{"formula": "RbCuTiN₂", "sg": "P4̄m2", "xc": "SevenNet-l3i5 (machine-learned potential)", "unit cell volume (5 atoms) [Å³]": 88.18}